First-principles data

## orthorhombic Ca2 Cl1 Cr1 O4 [Pbcm]
r²SCAN+U results
Cv (T = 50 K): 27.2 J/(mol K)
Cv (T = 100 K): 79.2 J/(mol K)
Cv (T = 200 K): 133.6 J/(mol K)
Cv (T = 298 K): 157.6 J/(mol K)
Cv (T = 600 K): 185.6 J/(mol K)
Cv (T = 1000 K): 194.4 J/(mol K)

## triclinic C₁₄H₁₄CoN₂O₈ [P1̄]
r²SCAN+rVV10 results
phonon contribution to the entropy (T = 50 K): 35 J/(mol K)
phonon contribution to the entropy (T = 100 K): 113 J/(mol K)
phonon contribution to the entropy (T = 200 K): 261 J/(mol K)
phonon contribution to the entropy (T = 298 K): 394 J/(mol K)
phonon contribution to the entropy (T = 600 K): 753 J/(mol K)
phonon contribution to the entropy (T = 1000 K): 1112 J/(mol K)

## LaPt2Ga3 [Cmcm]
r2SCAN results
distance to the convex hull: 115 meV/atom
atomisation energy per atom: 4.83 eV atom⁻¹
total density of states (TDOS) at EF: 0.35 per eV per atom
unenhanced Sommerfeld coefficient γ: 4.92 mJ/(mol K²)
crystal density: 10.89 g/cc
DFT+SOC formation energy: -0.847 eV atom⁻¹

## monoclinic Bi1 Cs1 O2 [C2/c]
r2SCAN results
Cv (T = 50 K): 38.8 J/(mol K)
Cv (T = 100 K): 58.0 J/(mol K)
Cv (T = 200 K): 78.4 J/(mol K)
Cv (T = 298 K): 88.0 J/(mol K)
Cv (T = 600 K): 96.4 J/(mol K)
Cv (T = 1000 K): 98.4 J/(mol K)